First-principles data

## Mg2HfO4 in Fd-3m
r2SCAN results
average Bader charge of Mg: 1.76 e
average Bader charge of Hf: 2.55 e
average Bader charge of O: -1.52 e

## Ca7CoN6 in Pbcn, orthorhombic
r2SCAN results
average Bader charge of Ca: 1.40 e
average Bader charge of Co: 1.17 e
average Bader charge of N: -1.83 e

## ZrTa4Ir5 in P4/mmm, tetragonal
r2SCAN results
average Bader charge of Zr: 1.48 e
average Bader charge of Ta: 1.35 e
average Bader charge of Ir: -1.37 e

## Ba2AuZn2 in C2/m
r2SCAN results
average Bader charge of Ba: 1.15 e
average Bader charge of Au: -1.23 e
average Bader charge of Zn: -0.53 e

## AgAu6Sn in P-6m2
r2SCAN results
average Bader charge of Ag: 0.30 e
average Bader charge of Au: -0.20 e
average Bader charge of Sn: 0.89 e

## Ag2S in P4/nmm
r2SCAN results
average Bader charge of Ag: 0.33 e
average Bader charge of S: -0.66 e

## SrPt2Zn9 in I4_1/amd, tetragonal
r2SCAN results
average Bader charge of Sr: 1.38 e
average Bader charge of Pt: -1.25 e
average Bader charge of Zn: 0.12 e

## Pd4CuAu4 in I4/mmm, tetragonal
r2SCAN results
average Bader charge of Pd: 0.02 e
average Bader charge of Cu: 0.43 e
average Bader charge of Au: -0.13 e